Q: What does r2SCAN give for YAu2Ga3 [P6/mmm]?
A: The volume of the unit cell (6 atoms) is 112.4 Å³ and the volume per atom is 18.73 Å³.

Q: What does r2SCAN give for InIr2Y [P63/mmc, No. 194]?
A: The volume of the unit cell is 158.5 Å³, the number of formula units Z is 2 and the volume per atom is 19.81 Å³.

Task: estimate the PET-MAD-S 1.6 (machine-learned potential) result for As2CaP2Pd2 [Immm, No. 71].
Answer: volume of the unit cell (Z = 2) 290.6 Å³

Q: What does HSE06 give for Au2BaCu3 [P6/mmm, No. 191]?
A: The volume of the unit cell (Z = 1) is 117.8 Å³ and the volume per atom is 19.64 Å³.

Task: estimate the PET-OMat-S (machine-learned potential) result for CoCu [Pm-3m].
Answer: volume of the unit cell (Z = 1) 22.66 Å³ and volume per atom 11.33 Å³

Q: What does r2SCAN give for Ba8Sr6Pt [R-3]?
A: The volume of the unit cell (hexagonal axes, Z = 3) is 2683 Å³ and the volume per atom is 59.63 Å³.

Task: estimate the PBEsol result for KLiO5Si2 [P21, No. 4].
Answer: volume of the unit cell 241.2 Å³ and number of atoms in the cell 18

Task: estimate the r2SCAN result for TaRu3 [P-6m2].
Answer: volume of the unit cell 58.52 Å³ and number of formula units Z 1

Task: estimate the PET-OMat-S (machine-learned potential) result for Y3AsS2 [P-3m1].
Answer: volume of the unit cell (6 atoms) 133.9 Å³ and volume per atom 22.31 Å³

Q: What does HSE12 give for Hf2RuGe2 [P4/mbm]?
A: The volume of the unit cell is 169.3 Å³ and the number of formula units Z is 2.

Q: What does r2SCAN give for Ba3GaO [Pm-3m, No. 221]?
A: The volume of the unit cell is 160.2 Å³ and the number of formula units Z is 1.

Q: What does PBE+D3(BJ) give for SeSnTe [R3m, No. 160]?
A: The volume of the unit cell (hexagonal axes) is 244.7 Å³, the number of atoms in the cell is 9 and the volume per atom is 27.19 Å³.

Task: estimate the PBEsol result for Ge2Ru2Th [I4/mmm, No. 139].
Answer: volume of the unit cell 178.5 Å³ and number of formula units Z 2

Task: estimate the r2SCAN result for CsYNi4As4 [P4/nmm].
Answer: volume of the unit cell (Z = 2) 392.0 Å³

Task: estimate the MACE-MPA-0 (machine-learned potential) result for ZnGeO3 [Amm2].
Answer: volume of the unit cell 148.5 Å³, number of formula units Z 2 and volume per atom 14.85 Å³

Q: What does r2SCAN+U give for MnNbO4 [Cc]?
A: The volume of the unit cell is 808.6 Å³, the number of formula units Z is 12 and the volume per atom is 11.23 Å³.